Crystal	Space group	Method	Result
Ba3Fe2Sc2GePO5	I4mm, tetragonal	r2SCAN meta-GGA	cell volume V (Z = 2) 486.1 Å³
CeMgF6	Fm-3m, cubic	r2SCAN meta-GGA	unit cell volume (32 atoms) 570.6 Å³
BaIr2PdGa4	R-3m, rhombohedral	r2SCAN meta-GGA	unit cell volume (hexagonal axes) 456.0 Å³; number of atoms in the cell 24
K4SrU3O12	Im-3m, cubic	r²SCAN+rVV10	volume of the unit cell 652.0 Å³; number of formula units Z 2; volume per atom 16.30 Å³
WCu	Pm-3m, cubic	DFT (PBE)	conventional cell volume (2 atoms) 28.01 Å³
TaPt3	Pm-3m, cubic	DFT-LDA	unit cell volume 60.58 Å³; number of formula units Z 1
CaPtSi3	Cmmm, orthorhombic	HSE06 hybrid DFT	unit cell volume 367.0 Å³; number of formula units Z 4; volume per atom 18.35 Å³
LiAlTeSe	Cc, monoclinic	r²SCAN+rVV10	cell volume V (Z = 4) 418.1 Å³